| Compound | Symmetry | Functional | Result |
|---|---|---|---|
| CaLaGa3S7 | P21 | r2SCAN | single-crystal elastic constant C44 29.5 GPa; single-crystal elastic constant C55 20.3 GPa; single-crystal elastic constant C66 13.2 GPa; single-crystal elastic constant C15 0.6 GPa; single-crystal elastic constant C25 3.5 GPa; single-crystal elastic constant C35 0.9 GPa |
| SrYRh2In4 | Amm2 | r2SCAN | single-crystal elastic constant C44 21.7 GPa; single-crystal elastic constant C55 37.7 GPa; single-crystal elastic constant C66 62.6 GPa |
| V2OF5 | P1 | r2SCAN+U | single-crystal elastic constant C11 119 GPa; single-crystal elastic constant C12 -3.1 GPa; single-crystal elastic constant C13 35.6 GPa; single-crystal elastic constant C22 146 GPa; single-crystal elastic constant C23 -38.4 GPa; single-crystal elastic constant C33 76.8 GPa |
| Ag2SiF6 | C2/m | r2SCAN | single-crystal elastic constant C11 33.8 GPa; single-crystal elastic constant C12 19.4 GPa; single-crystal elastic constant C13 18.3 GPa; single-crystal elastic constant C22 42.5 GPa; single-crystal elastic constant C23 24.2 GPa; single-crystal elastic constant C33 47.3 GPa |
| HfCd | P4/nmm | r2SCAN | single-crystal elastic constant C11 179 GPa; single-crystal elastic constant C12 27.4 GPa; single-crystal elastic constant C13 69.8 GPa; single-crystal elastic constant C33 107 GPa; single-crystal elastic constant C44 57.6 GPa; single-crystal elastic constant C66 15.7 GPa |
| Sr2Au2In3 | C2/m | r2SCAN | single-crystal elastic constant C11 73.1 GPa; single-crystal elastic constant C12 43.4 GPa; single-crystal elastic constant C13 32.9 GPa; single-crystal elastic constant C22 85.7 GPa; single-crystal elastic constant C23 43.1 GPa; single-crystal elastic constant C33 68.0 GPa |
| YMnW2O8 | P-1 | r2SCAN+U | single-crystal elastic constant C45 2.1 GPa; single-crystal elastic constant C46 -10.9 GPa; single-crystal elastic constant C56 5.7 GPa |
| C10H11N3O3 | Cc | r2SCAN+rVV10 | single-crystal elastic constant C46 -1.7 GPa |
| Ba2CrO4 | P21/c | r2SCAN+U | single-crystal elastic constant C44 32.8 GPa; single-crystal elastic constant C55 22.7 GPa; single-crystal elastic constant C66 35.7 GPa; single-crystal elastic constant C15 -19.0 GPa; single-crystal elastic constant C25 -5.2 GPa; single-crystal elastic constant C35 0.0 GPa |
| Mn4O7 | P-1 | r2SCAN+U | single-crystal elastic constant C44 72.1 GPa; single-crystal elastic constant C55 98.7 GPa; single-crystal elastic constant C66 82.2 GPa; single-crystal elastic constant C14 9.1 GPa; single-crystal elastic constant C15 -11.8 GPa; single-crystal elastic constant C16 -22.7 GPa |
| V3NiIr2 | Cmmm | r2SCAN | single-crystal elastic constant C11 318 GPa; single-crystal elastic constant C12 221 GPa; single-crystal elastic constant C13 188 GPa; single-crystal elastic constant C22 332 GPa; single-crystal elastic constant C23 199 GPa; single-crystal elastic constant C33 421 GPa |
| Sc6Ge2SbSe3 | C2/m | r2SCAN | single-crystal elastic constant C46 -8.2 GPa |
| Y8NiAu2 | C2/m | r2SCAN | single-crystal elastic constant C46 5.2 GPa |
| Hf4Zn2In5 | P2/m | r2SCAN | single-crystal elastic constant C11 174 GPa; single-crystal elastic constant C12 59.6 GPa; single-crystal elastic constant C13 65.0 GPa; single-crystal elastic constant C22 176 GPa; single-crystal elastic constant C23 77.6 GPa; single-crystal elastic constant C33 172 GPa |
| C13H18Cl2FeN4O | P1 | r2SCAN+rVV10 | single-crystal elastic constant C11 24.7 GPa; single-crystal elastic constant C12 11.9 GPa; single-crystal elastic constant C13 9.0 GPa; single-crystal elastic constant C22 19.2 GPa; single-crystal elastic constant C23 12.9 GPa; single-crystal elastic constant C33 24.9 GPa |
| Pd3InP | P1 | r2SCAN | single-crystal elastic constant C44 35.8 GPa; single-crystal elastic constant C55 20.1 GPa; single-crystal elastic constant C66 15.2 GPa; single-crystal elastic constant C14 8.5 GPa; single-crystal elastic constant C15 18.6 GPa; single-crystal elastic constant C16 10.8 GPa |